Compound; Space group; Theory; Reflectance (450 nm) [%]; Reflectance (550 nm) [%]; Reflectance (633 nm) [%]; Reflectance (650 nm) [%]
cubic ScZrRuPd; F4̄3m; DFT (r2SCAN); 42; 46; 48; 51
NdCoSi2; Cmcm; DFT (r2SCAN); 39; 40; 40; 41
tetragonal YIrGa₅; P4/mmm; DFT (r2SCAN); 52; 56; 56; 55
tetragonal CrRuO₄; I4₁md; r2SCAN+U; 22; 23; 31; 33
orthorhombic Pd₃CuZn₂; Cmmm; DFT (r2SCAN); 53; 57; 61; 62
orthorhombic Sc₃Zr₂Al₃; Immm; DFT (r2SCAN); 52; 56; 59; 58
tetragonal CoNi₆Al; P4/mmm; DFT (r2SCAN); 64; 66; 67; 68
orthorhombic Sc₂Mg₅Al; Amm2; DFT (r2SCAN); 53; 60; 63; 63
orthorhombic Hf₄Zr₃Ti; Pmm2; DFT (r2SCAN); 55; 60; 60; 60
Th2CoB10; Pbam; DFT (r2SCAN); 37; 36; 37; 38
tetragonal Sc₄GaS₃; I4/mmm; DFT (r2SCAN); 37; 42; 46; 46
tetragonal La₂Cu₄Ge₃As; P4mm; DFT (r2SCAN); 52; 50; 48; 47
hexagonal Y₃PdIn₃Ge₂; P6̄2m; DFT (r2SCAN); 56; 48; 51; 51
rhombohedral Y₈GaP₃Se₄; R3̄m; DFT (r2SCAN); 30; 22; 24; 25
monoclinic HfZr₆In₅; P2/m; DFT (r2SCAN); 48; 50; 53; 53
tetragonal Rh₂CuAl₄; P4/mmm; DFT (r2SCAN); 32; 52; 79; 82